compound, symmetry, system, method, lowest static frequency in the superlattice at 300 K by SCPH in a learned potential [cm⁻¹], static frequency of the softest mode that doubles the cell at 300 K by SCPH in a learned potential [cm⁻¹], anharmonicity σ at 300 K by SCPH in a learned potential, vibrational free energy at 300 K by SCPH in a learned potential [meV per atom], temperature from which it is stable by SCPH in a learned potential [K]
cubic Cs2TeI6, "Fm-3m, cubic", temperature: 300, "PET-OMAD, anharmonic (SCPH) (on a structure that the potential relaxed and DFT didn't)", 14, 15, 0.36, -111.2, 0.0
rhombohedral NaAgBr2, "R-3m, rhombohedral", temperature: 300, "PET-OMAD, anharmonic (SCPH) (on a structure that the potential relaxed and DFT didn't)", 18, 31, 0.48, -69.5, 0.0
beta-GaAlO3, -, temperature: 300, "PET-MAD, anharmonic (SCPH), on a structure that the potential relaxed and DFT didn't", 64, 80, 0.20, 64.7, 0.0
hexagonal KPd3P4, "P6/mmm, hexagonal", temperature: 300, "PET-OMAD, anharmonic (SCPH) (on a structure that the potential relaxed and DFT didn't)", 22, 22, 0.35, -20.6, 0.0
hexagonal NaSnSb, "P63mc, hexagonal", temperature: 300, "PET-OMAD, anharmonic (SCPH) (on a structure that the potential relaxed and DFT didn't)", 18, 18, 0.27, -63.7, 0.0